Calculated properties

CaYPt (P-62m, No. 189) by r²SCAN → net moment 0.07 μB per atom
CaB2SiO6 (R-3, No. 148) by PBEsol → lowest optical phonon at the zone centre (negative if imaginary) 189.8 cm⁻¹
Y3OsO7 (Cmcm, No. 63) by r²SCAN → density 6.61 g/cm³, energy above competing phases -22 meV/atom, cohesive energy 6.72 eV/atom
P-62m TaN(11-20) on Im-3m Ta(110) by r2SCAN+rVV10 → shortest distance across 2.04 Å
Mn3Ga2Cr12Se24 (I-4m2, No. 119) by r²SCAN → electrons per atom (filled shells, Mn 3d) 5.3, band centre from the valence band top (filled shells, Mn 3d) -3.43 eV, electrons per atom (filled shells, Ga 4s) 1.1, band centre from the valence band top (filled shells, Ga 4s) -7.76 eV, electrons per atom (filled shells, Ga 4p) 1.7, electrons per atom (filled shells, Cr 3d) 4.7
WCrAl (P3m1, No. 156) by r²SCAN → field gradient Vzz (Al) 1.71 ×10²¹ V/m², field gradient's asymmetry (Al) 0.00, quadrupole coupling size (Al) 6.04 MHz, highest NQR line (Al) 1.81 MHz
Ba2V2O7(001) surface (P-1, No. 2), outermost layer O, subsurface BaO3, from the bulk band edges by HSE06 → surface ionization energy 7.22 eV
ordered BiSe0.2S0.8 (Immm, No. 71) by PET-OMAD-S (machine-learned potential) (remark: without LO-TO splitting) → top optical phonon 214 cm⁻¹
NaAlF4 (Cmcm), (100) surface, ending in NaAlF4 over NaAlF4 by r²SCAN → filled surface states above valence top 0.74 eV, empty surface states below conduction bottom 0.71 eV, tensile surface stress averaged over directions 0.7 N/m
CuCd2GaTe4 (I-4, No. 82) by r2SCAN+rVV10 → net moment 0.00 μB per atom
Ba2Au4In3Sn (P-4m2, No. 115) by r²SCAN → interband ε2 (3 eV) 6.0, interband ε2 (5 eV) 6.0
GaSe(0001) surface (P-6m2, No. 187), outermost layer Se, subsurface Ga, from the bulk band edges by HSE06 → surface electron affinity 3.65 eV [expt.: GaSe (phase not stated): surface electron affinity 3.35 eV]